LaTiPt$_2$Zn (space group I$\bar{4}$m2, tetragonal) / r2SCAN / shear modulus 21.9 GPa / Young's modulus 62.1 GPa / Poisson ratio 0.42 / density 10.8 g/cm³ / hydrostatic bulk modulus 123 GPa / universal anisotropy index 0.54
Ti$_4$Mn$_2$O (space group Fd$\bar{3}$m, cubic) / r2SCAN / density 5.61 g/cm³ / cohesive energy 4.93 eV/atom / states at Fermi level 0.63 per eV per atom
BiInSe$_2$ (space group R3m, rhombohedral), hole-type charge carriers / HSE06 + SOC / highest power factor over relaxation time (with a coefficient of at least 100 microvolt per K, 300 K) 16 ×10¹⁰ W/(m K² s)
Rb$_3$KNa$_2$Bi$_2$ (space group P3m1, trigonal), 300 K / r²SCAN+rVV10 / frequency below which heat is carried (50%) 24 cm-1 / frequency below which heat is carried (90%) 50 cm-1
hcp Li / HSE12s / elastic Debye temperature 384.8 K; vs lab value: Debye temperature 355 K (hcp, calorimetric)
LaCuSb$_2$ (space group P4/nmm, tetragonal) / r2SCAN / plasma energy 4.8 eV / root mean square Fermi speed 0.75 ×10⁶ m/s / coupling weighted logarithmic mean phonon energy 8.5 meV / coupling weighted root mean square phonon energy 11 meV / lambda times mean square phonon energy 65 meV² / phonon energy below which half of lambda lies 10 meV
Mg$_2$ZrAu$_3$ (space group P4/mmm, tetragonal) / r2SCAN / states at the Fermi level per eV per atom of its element (Zr 4d) 1.09 / states at the Fermi level per eV per atom of its element (Au 5d) 0.078
Ag$_2$ZnSiS$_2$Se$_2$ (space group Fmm2, orthorhombic) / PBEsol / energy of formation -0.40 eV/atom
Sr$_2$Rh$_4$ZnSb$_3$ (space group P$\bar{4}$m2, tetragonal) / r2SCAN / bulk modulus 105 GPa
W$_2$Mo$_2$Fe$_3$ (space group P6/mmm, hexagonal), j: 0.4, double counting: fixed, bands: pbesol, kelvin: 600 / PBEsol+DMFT at 600 K with J = 0.4 eV and a fixed double counting, paramagnetic / paramagnet's gap by DMFT 0.0 eV / mass enhancement by DMFT 1.46 / electronic heat capacity coefficient γ by DMFT, per formula unit 41.2 mJ/(mol K²) / paramagnet's largest lasting local moment along one axis by DMFT 0.38 μB / largest instantaneous local moment along one axis by DMFT 1.71 μB
KN5 (space group Pnma) / HSE06 / calculated band gap 7.50 eV
MnRhZn$_2$ (space group I4/mmm, tetragonal) / r2SCAN / electrons per atom (filled shells, Mn 3d) 5.6 / band centre from the Fermi level (filled shells, Mn 3d) -3.30 eV / electrons per atom (filled shells, Rh 4d) 8.7 / band centre from the Fermi level (filled shells, Rh 4d) -2.55 eV / electrons per atom (filled shells, Zn 3d) 10 / band centre from the Fermi level (filled shells, Zn 3d) -7.56 eV
Mg$_5$InSn$_3$ (space group P6$_3$/mcm, hexagonal) / r2SCAN / reflectance (450 nm) 77 % / reflectance (550 nm) 78 % / reflectance (633 nm) 78 % / reflectance (650 nm) 78 %
Cs3(B12Cl12)I (space group R-3m) / r2SCAN / field gradient Vzz (Cs) -2.98 ×10²¹ V/m² / field gradient's asymmetry (Cs) 0.13 / quadrupole coupling size (Cs) 0.247 MHz / highest NQR line (Cs) 0.053 MHz / field gradient Vzz (I) -4.11 ×10²¹ V/m² / field gradient's asymmetry (I) 0.00
Tl$_2$SnAs$_2$O$_6$ (space group P$\bar{3}$m1, trigonal) / HSE06 / calculated least direct gap 3.44 eV / calculated band gap with spin-orbit coupling 3.27 eV / calculated least direct gap with spin-orbit coupling 3.30 eV
3C-SiC (space group F$\bar{4}$3m, cubic), Rh substituting for Si (RhSi) / DD-RSH-CAM (remark: further charges may be stable) / emission width at 300 K (hole capture at charge 0) 0.38 eV